DFT results

| Formula | Space group | Case | Theory | Electron effective mass m* [m0] |
|---|---|---|---|---|
| Na2HgGeO4 | Pmn21 | - | r²SCAN | 0.36 |
| Na4LiI5 | R-3m | +2% biaxial strain in the (11-20) plane | GGA-PBEsol | 0.27 |
| Ba₂TeO₅ | C2/c | - | r²SCAN | 0.60 |
| ZnV₃O₈ | Iba2 | - | r2SCAN+U | 5.90 |
| PbZn₃Se₃Te | P3m1 | - | BEEF-vdW | 0.84 |
| C₆H₈Cl₂F₃N₃ | Cmcm | - | r2SCAN+rVV10 | 8.00 |
| HgReO₄ | P2₁/c | - | r2SCAN+rVV10 | 2.70 |
| Li3Y2PuSe6 | C2/m | - | r²SCAN | 15.00 |